First-principles data

We ran SevenNet-0 (machine-learned potential) on Hf2TiO6 (Immm, no. 71) and found that its unit-cell volume is 187.1 Å³ and its number of formula units Z is 2. We ran optB88-vdW on epsilon-Cu3Sn (Cmcm) and found that its unit-cell volume is 1175 Å³ and its number of formula units Z is 20. When cesium trichlorocobaltate(II) (CsCoCl3) (P6_3/mmc, no. 194) is calculated with PET-OMat-S (machine-learned potential), the unit cell volume (Z = 2) is 284.6 Å³ and the volume per atom is 28.46 Å³. When L12 VRh3 is calculated with OFR2, the volume of the unit cell (Z = 1) is 53.24 Å³. We ran DFT (r2SCAN) on BaB6C15N3 (R32) and found that its volume of the conventional unit cell (hexagonal axes) is 1044 Å³, its number of atoms in the cell is 75 and its volume per atom is 13.92 Å³. We ran DFT (PBE) on TiCu (R-3m, no. 166) and found that its unit cell volume (hexagonal axes) is 87.38 Å³ and its number of formula units Z is 3. When MgCdHg4Zn2Te8 (Cm, no. 8) is calculated with DFT (PBEsol), the unit cell volume is 1048 Å³ and the number of formula units Z is 2. We ran DFT (r2SCAN) on U4Co4ZnAl (P4/m) and found that its unit cell volume is 171.2 Å³, its number of atoms in the cell is 10 and its volume per atom is 17.12 Å³. We ran DFT (r2SCAN) on beta-calcium tetraborate and found that its unit cell volume (24 atoms) is 193.7 Å³ and its volume per atom is 8.070 Å³. When PbGe12Si3 (P3m1, no. 156) is calculated with HISS, the conventional cell volume (Z = 1) is 364.8 Å³ and the volume per atom is 22.80 Å³. When MgZnSSe (Pmm2) is calculated with DFT (PBE), the conventional cell volume is 93.18 Å³ and the number of formula units Z is 1. When MoRu2 (Cmcm) is calculated with DFT (PBEsol), the cell volume is 167.8 Å³, the number of formula units Z is 4 and the volume per atom is 13.98 Å³.